Computed values

Y3CuGeS7 (space group #173) by r²SCAN => √⟨u²⟩ per Cartesian component for Y at 0 K 0.041 Å, √⟨u²⟩ per Cartesian component for Cu at 0 K 0.050 Å, √⟨u²⟩ per Cartesian component for Ge at 0 K 0.040 Å, √⟨u²⟩ per Cartesian component for S at 0 K 0.051 Å
Ga2TaSbO8 (space group #65) by r²SCAN => √⟨u²⟩ per Cartesian component for Ga at 0 K 0.036 Å, √⟨u²⟩ per Cartesian component for Ta at 0 K 0.029 Å, √⟨u²⟩ per Cartesian component for Sb at 0 K 0.029 Å, √⟨u²⟩ per Cartesian component for O at 0 K 0.052 Å
AgHf2TeO8 (space group #65) by r²SCAN => √⟨u²⟩ per Cartesian component for Ag at 0 K 0.036 Å, √⟨u²⟩ per Cartesian component for Hf at 0 K 0.029 Å, √⟨u²⟩ per Cartesian component for Te at 0 K 0.027 Å, √⟨u²⟩ per Cartesian component for O at 0 K 0.056 Å
C14H12Co3N2O12 (space group #2) by r2SCAN+rVV10 => √⟨u²⟩ per Cartesian component for N at 0 K 0.058 Å, √⟨u²⟩ per Cartesian component for H at 0 K 0.135 Å, √⟨u²⟩ per Cartesian component for Co at 0 K 0.044 Å, √⟨u²⟩ per Cartesian component for C at 0 K 0.057 Å, √⟨u²⟩ per Cartesian component for O at 0 K 0.065 Å